DFT results

LuMgFe4Si4 (space group P4/mmm) by DFT (r2SCAN) => cell volume V 146.2 Å³, number of atoms in the cell 10, volume per atom 14.62 Å³
LiMgPd (space group Cmmm) by DFT (r2SCAN) => cell volume V 190.1 Å³, number of formula units Z 4, volume per atom 15.84 Å³
half-Heusler LuPtBi by BLYP => cell volume V (12 atoms) 314.3 Å³
In4AlN5 (space group R3m) by PET-OMat-S (machine-learned potential) => cell volume V (hexagonal axes) 449.0 Å³, number of formula units Z 3, volume per atom 14.97 Å³
Ta5RhPt4 (space group P4/mmm) by MACE-MPA-0 (machine-learned potential) => cell volume V (Z = 1) 163.0 Å³
La2CuFeO6 (space group R-3) by r2SCAN+U => cell volume V (hexagonal axes) 353.7 Å³, number of atoms in the cell 30
Bi3AlO (space group Pm-3m) by DFT (LDA) => cell volume V (5 atoms) 118.4 Å³
Os4HgSb12 (space group Im-3) by DFT (r2SCAN) => cell volume V 832.7 Å³, number of atoms in the cell 34, volume per atom 24.49 Å³
In4P2AsSb (space group I-4) by PET-OMat-S (machine-learned potential) => cell volume V (16 atoms) 472.4 Å³
BaSe2O6 (space group R3) by rVV10 => cell volume V (hexagonal axes) 647.1 Å³, number of formula units Z 3
Tl4ThSe4 (space group C2/m) by r2SCAN+rVV10 => cell volume V (18 atoms) 560.0 Å³, volume per atom 31.11 Å³
Cd3Mn2Te5 (space group I-4m2) by r2SCAN+rVV10 => cell volume V (Z = 2) 660.8 Å³
FePd2Pt2 (space group Cm) by hybrid DFT (HSE06) => cell volume V 147.6 Å³, number of atoms in the cell 10
Sc3AlN4 (space group Cmmm) by PET-OMat-S (machine-learned potential) => cell volume V (16 atoms) 173.4 Å³
SnPtS3Se (space group P3m1) by rVV10 (remark: doubtful: it relaxed to a cell whose proportions differ from the given one's by over 8%) => cell volume V 132.6 Å³, number of atoms in the cell 6
CdZnSe2 (space group P3m1) by PET-OMAD-S (machine-learned potential) => cell volume V 201.6 Å³, number of formula units Z 2, volume per atom 25.20 Å³
MgIn4As4Se (space group R3m) by DFT-PBEsol => cell volume V (hexagonal axes) 837.8 Å³, number of atoms in the cell 30
BaCa3Ge4O12 (space group Pm) by PET-OMat-S (machine-learned potential) (remark: doubtful) => cell volume V (20 atoms) 226.2 Å³
CsKPb2I6 (space group P4/mmm) by DFT-PBEsol => cell volume V 487.8 Å³, number of atoms in the cell 10
RbMn2AlO6 (space group P-31m) by r2SCAN+rVV10 => cell volume V 139.6 Å³, number of atoms in the cell 10
V3Ir5 (space group Amm2) by PET-OMat-S (machine-learned potential) => cell volume V 224.1 Å³, number of formula units Z 2
W2CoB2 (space group Immm) by MACE-MPA-0 (machine-learned potential) => cell volume V 104.1 Å³, number of atoms in the cell 10
PbHgTe2 (space group Amm2) by rev-vdW-DF2 => cell volume V 256.3 Å³, number of formula units Z 2
Ba2BiPbO6 (space group C2/m) by DFT-PBE => cell volume V 334.5 Å³, number of atoms in the cell 20, volume per atom 16.72 Å³
Cs2NbCl4I2 (space group I4/mmm) by DFT (r2SCAN) => cell volume V (18 atoms) 645.8 Å³
Pb3Zn17S17 (space group P3m1) by DFT (r2SCAN) => cell volume V 772.6 Å³, number of atoms in the cell 37
Sr4Mn3Ge3O15 (space group P63/m) by r2SCAN+U => cell volume V 670.5 Å³, number of atoms in the cell 50
CaPt (space group Pm-3m) by DFT-PBE => cell volume V 42.64 Å³, number of formula units Z 1
Cu5Zn4Te3O18 (space group C2/c) by r2SCAN+U => cell volume V 1345 Å³, number of atoms in the cell 120
K2MnF4 (space group Fmmm) by MACE-MPA-0+D3(BJ) (machine-learned potential) => cell volume V 478.1 Å³, number of atoms in the cell 28
LaYNb2O8 (space group C2) by DFT (r2SCAN) => cell volume V (Z = 2) 314.9 Å³
RbNa2H2F (space group I-4m2) by r2SCAN+rVV10 => cell volume V (Z = 2) 210.1 Å³